Q: What does DFT-PBE give for Sr2HfNbO6 (P4/mmm)?
A: The volume of the conventional unit cell (10 atoms) is 138.3 Å³.

Q: What does SevenNet-0 (machine-learned potential) give for CdZnAsI (R3m) (remark: doubtful: it relaxed to a cell whose proportions differ from the given one's by over 8%)?
A: The unit cell volume (hexagonal axes, 12 atoms) is 415.8 Å³ and the volume per atom is 34.65 Å³.

Task: estimate the DFT-PBEsol result for Cu2HfSe2Te (C2/m).
Answer: cell volume V 532.8 Å³ and number of formula units Z 4

Task: estimate the MACE-MPA-0+D3(BJ) (machine-learned potential) result for AlGa2B3N3As3 (P-62m).
Answer: unit cell volume 173.7 Å³ and number of atoms in the cell 12

Task: estimate the MS-B86bl result for Ag2AsGaO4 (P-3m1).
Answer: volume of the conventional unit cell (Z = 1) 106.9 Å³ and volume per atom 13.36 Å³

Task: estimate the DFT-r2SCAN result for Cu4HfSe4 (I-42m).
Answer: cell volume V (Z = 2) 372.1 Å³

Q: What does DFT-HSE06 give for ScY2AlGaN5 (Cm)?
A: The unit cell volume is 278.2 Å³ and the number of formula units Z is 2.

Q: What does r2SCAN+rVV10 give for CsYSe2 (R-3m)?
A: The volume of the conventional unit cell (hexagonal axes, 12 atoms) is 383.6 Å³ and the volume per atom is 31.97 Å³.

Task: estimate the DFT-HSE06 result for La2PdNiBi2 (P-6m2).
Answer: unit cell volume 154.1 Å³ and number of formula units Z 1

Task: estimate the DFT-PBEsol result for Ba2ZrSnO6 (I4/m).
Answer: cell volume V 286.0 Å³, number of atoms in the cell 20 and volume per atom 14.30 Å³

Q: What does r2SCAN+rVV10 give for alpha-GeSe (Pnma)?
A: The cell volume (8 atoms) is 189.2 Å³.

Task: estimate the DFT (LDA) result for yttrium hexaboride (Pm-3m).
Answer: cell volume 66.18 Å³ and number of formula units Z 1

Task: estimate the PBE+D3(BJ) result for PtNiTe2 (R3m).
Answer: cell volume V (hexagonal axes, 12 atoms) 246.9 Å³

Q: What does DFT-r2SCAN give for SnGe2STe2 (Cm)?
A: The cell volume V (Z = 2) is 328.4 Å³.

Q: What does CHGNet 0.3.0+D3(BJ) (machine-learned potential) give for GeNH6F (R3m)?
A: The unit cell volume (hexagonal axes, Z = 3) is 273.4 Å³.

Task: estimate the r2SCAN+rVV10 result for TlGaS2 (I4/mcm).
Answer: unit cell volume (16 atoms) 373.3 Å³